La2MgZn (Fm-3m, no. 225) by HSE06 hybrid DFT -> unit-cell volume (16 atoms) 464.2 Å³
NiP2Y (I-4m2, no. 119) by PET-OMat-S (machine-learned potential) -> volume of the unit cell 133.6 Å³, number of formula units Z 2